PBE0 run on CsMgZnBO₃Br₂ (space group R3) finished: unit-cell volume (hexagonal axes) = 685.0 Å³, number of formula units Z = 3
DFT-r2SCAN run on KYSi (space group P4/nmm) finished: unit-cell volume = 206.9 Å³, number of atoms in the cell = 6
r²SCAN+D3(BJ) run on RuSn2 (space group I4/mcm) finished: unit-cell volume = 231.4 Å³, number of atoms in the cell = 12
DFT-PBEsol run on PbO (space group P212121) finished: unit-cell volume (16 atoms) = 299.6 Å³
GFN1-xTB (tight binding) run on In₃GaN₄ (space group P4̄3m) finished: unit-cell volume = 128.5 Å³, number of formula units Z = 1, volume per atom = 16.06 Å³
DFT-r2SCAN run on RbAgSeTe2 (space group C2/c) finished: unit-cell volume (20 atoms) = 666.9 Å³, volume per atom = 33.34 Å³
N12 run on CaY₂Au₂AgIn₃ (space group Imm2) finished: unit-cell volume (36 atoms) = 813.9 Å³
r²SCAN+U run on Li2SrCrO4 (space group I-42m) finished: unit-cell volume (Z = 2) = 187.7 Å³
vdW-DF-cx run on Ba6N2AsP (space group Fm-3m) finished: unit-cell volume (Z = 4) = 1220 Å³, volume per atom = 30.51 Å³
BEEF-vdW run on antifluorite dilithium sulfide finished: unit-cell volume (Z = 4) = 185.9 Å³
HISS run on RhAu (space group I4₁/amd) finished: unit-cell volume (8 atoms) = 127.1 Å³
rev-vdW-DF2 run on aluminium (Al) (space group Cmcm) finished: unit-cell volume = 71.38 Å³, number of atoms in the cell = 4
PET-MAD-S 1.6 (machine-learned potential) run on Y₄AsBi₃ (space group Cmmm) finished: unit-cell volume (Z = 2) = 475.8 Å³
DFT (LDA) run on Mo₃S₄Te₂ (space group Cm) finished: unit-cell volume = 349.5 Å³, number of formula units Z = 2, volume per atom = 19.42 Å³
r²SCAN+rVV10 run on TlPb2Te4 (space group R-3m) finished: unit-cell volume (hexagonal axes, Z = 6) = 1420 Å³
r²SCAN+rVV10 run on Rb₂CrF₄ (space group I4/mmm) finished: unit-cell volume = 241.5 Å³, number of atoms in the cell = 14